Simulation summary

PET-MAD, harmonic, on a structure that the potential relaxed and DFT didn't predicts that Nb2MoTe4 (space group P63/m) has a ratio of the lowest phonon gap's upper edge to its lower (1 if there is no gap) by a learned potential of 1.03, a zero-point energy by a learned potential of 27.3 meV per atom and a vibrational entropy at 298 K by a learned potential of 258.3 J/(mol K).
r2SCAN meta-GGA gives Co3RuIr3 (space group P63/m) an energy above hull of 107 meV/atom, a cohesive energy of 5.89 eV/atom, a states at Fermi level of 1.01 per eV per atom, an unenhanced Sommerfeld coefficient of 16.73 mJ/(mol K²), a density of 15.7 g/cm³ and a formation energy with spin-orbit coupling of 0.077 eV/atom.
r2SCAN meta-GGA predicts that Ni5Ga3:Zn (4 Zn_Ga per 9 Ga sites) has a volume change on forming from the elements of -12.5 %, a heat of formation of -0.295 eV/atom and an energy above competing phases of 0.0018 eV/atom.
PBEsol+DMFT predicts that Ta3VN4(11-20) surface (space group P-6m2) (4.3 Å thick film) has an electronic heat capacity coefficient γ of 14.024 mJ/(mol K²).
r2SCAN meta-GGA gives Rh2PdZn3 (space group Cmmm) an energy above hull of 1 meV/atom, a cohesive energy of 3.75 eV/atom, a states at Fermi level of 0.38 per eV per atom, an unenhanced Sommerfeld coefficient of 5.40 mJ/(mol K²) and a density of 10.45 g/cm³.
r2SCAN meta-GGA predicts that Ag5Au (space group P-62m) has an energy above hull of 7 meV/atom, a cohesive energy of 3.00 eV/atom, a states at Fermi level of 0.27 per eV per atom, an unenhanced Sommerfeld coefficient of 3.78 mJ/(mol K²), a density of 11.74 g/cm³ and a formation energy with spin-orbit coupling of -0.034 eV/atom.
PBEsol+DMFT predicts that CoNiAgIr (space group Pmm2) has an electronic heat capacity coefficient γ of 62.16 mJ/(mol K²).
PET-MAD, harmonic, at constant volume, on a structure that the potential relaxed and DFT didn't predicts that K4BN2Cl (space group P21/c) has a harmonic heat capacity at 298 K by a learned potential of 169.6 J/(mol K).
r2SCAN meta-GGA predicts that Sc6SiP2Te3 (space group C2/m) has an energy above hull of 33 meV/atom, a cohesive energy of 4.95 eV/atom, a states at Fermi level of 0.38 per eV per atom, an unenhanced Sommerfeld coefficient of 10.8 mJ/(mol K²), a density of 4.61 g/cm³ and a formation energy with spin-orbit coupling of -1.412 eV/atom.
PBEsol+DMFT predicts that Mo3Si4 (space group I4/mmm) has an electronic heat capacity coefficient γ of 4.207 mJ/(mol K²).
r2SCAN meta-GGA predicts that Mg3MoN3 (space group Cmcm) has an isochoric heat capacity (50 K) of 11.2 J/(mol K), an isochoric heat capacity (100 K) of 46.2 J/(mol K), an isochoric heat capacity (200 K) of 105.0 J/(mol K), an isochoric heat capacity (298 K) of 133.7 J/(mol K), an isochoric heat capacity (600 K) of 161.7 J/(mol K) and an isochoric heat capacity (1000 K) of 170.1 J/(mol K).
r2SCAN meta-GGA gives Y3Mg3PtGe2 (space group P-62m) an energy above hull of 0.0 meV/atom, a cohesive energy of 4.36 eV/atom, a states at Fermi level of 0.29 per eV per atom, an unenhanced Sommerfeld coefficient of 6.21 mJ/(mol K²), a density of 5.80 g/cm³ and a formation energy with spin-orbit coupling of -0.916 eV/atom.